Formula	Symmetry	Theory	Result
Mn2PtSrTe6	Pm, monoclinic	DFT (r2SCAN)	unit cell volume 2527 Å³; number of atoms in the cell 80
SrLi6Zn4	P-6m2	vdW-DF-C09	cell volume 205.8 Å³; number of formula units Z 1
C6H8B2O4	P-1	PET-MAD-S 1.6+D3(BJ) (machine-learned potential)	unit cell volume 175.3 Å³; number of atoms in the cell 20
Ca2HgO2(O2)	C2/m	DFT (r2SCAN)	unit-cell volume 216.4 Å³; number of formula units Z 2
O2Sn	Cc, monoclinic	DFT (r2SCAN)	cell volume (Z = 8) 537.3 Å³
Cs2I6PbSn	P4/mmm, tetragonal	r²SCAN+rVV10	conventional cell volume 483.7 Å³; number of atoms in the cell 10; volume per atom 48.37 Å³
AsGeLa2Ni2	P-6m2, hexagonal	DFT (PBEsol)	unit-cell volume 121.3 Å³; number of formula units Z 1
PtSi3Ti4	Cmmm, orthorhombic	PET-MAD-S 1.6 (machine-learned potential)	cell volume 231.1 Å³; number of atoms in the cell 16
Cl4ORbV	C2, monoclinic	DFT (r2SCAN)	volume of the unit cell 358.1 Å³; number of atoms in the cell 14
In2Na	P63/mmc, hexagonal	DFT (PBEsol)	unit-cell volume 154.6 Å³; number of formula units Z 2
GaMg9Sn2	P4/mmm, tetragonal	DFT (r2SCAN)	unit cell volume (12 atoms) 258.2 Å³
BaNd2O5Pd	P4/mbm, tetragonal	r²SCAN+rVV10	unit cell volume (18 atoms) 267.7 Å³; volume per atom 14.87 Å³
O7Te2Tl2	Imma, orthorhombic	DFT (r2SCAN)	unit cell volume (Z = 4) 645.5 Å³
AgAlY	P-62m, hexagonal	PET-OMat-S (machine-learned potential)	unit cell volume 193.2 Å³; number of atoms in the cell 9
In2TiZn	P4/mmm, tetragonal	DFT (r2SCAN)	conventional cell volume 74.14 Å³; number of formula units Z 1
ScSrTe4Y	P2/m, monoclinic	hybrid DFT (HSE06)	conventional cell volume 251.8 Å³; number of formula units Z 1
GePd2Sc2	C2/c, monoclinic	DFT (r2SCAN)	unit cell volume (Z = 4) 352.9 Å³; volume per atom 17.64 Å³
Cu5I13Ti2	P1, triclinic	r²SCAN+rVV10	volume of the conventional unit cell 615.2 Å³; number of atoms in the cell 20; volume per atom 30.76 Å³
CdO3Pb	R-3, rhombohedral	hybrid DFT (HSE06)	unit-cell volume (hexagonal axes, 30 atoms) 417.4 Å³; volume per atom 13.91 Å³
Mg3RuSc4	P4/mmm, tetragonal	DFT (r2SCAN)	volume of the conventional unit cell 174.2 Å³; number of atoms in the cell 8; volume per atom 21.77 Å³
CrMn8Ta6V	I4/mmm, tetragonal	DFT (r2SCAN)	unit cell volume (Z = 2) 430.3 Å³
Fe2K3Na4S6	C2/m, monoclinic	DFT (r2SCAN)	cell volume (30 atoms) 739.8 Å³
MnSiTc2	Fm-3m, cubic	DFT (r2SCAN)	unit cell volume 206.7 Å³; number of formula units Z 4
In2Cr2TiS6	C2/m	DFT (r2SCAN)	volume of the unit cell (22 atoms) 466.0 Å³